First-principles data

compound  symmetry  theory  small-sphere absorption in water over the 400–700 nm range [μm²/μm³]  small-sphere absorption in water over the 700–1350 nm range [μm²/μm³]
Ba$_{2}$TiSeS$_{3}$  Immm, no. 71  r2SCAN+rVV10  21  1.9
HfTiN$_{2}$  I4$_{1}$/amd, no. 141  r2SCAN  51  1.3
ScNbNi$_{6}$  Pmm2, no. 25  r2SCAN  11  3.7
Mg$_{3}$Pt$_{2}$  C2/m, no. 12  r2SCAN  21  3.0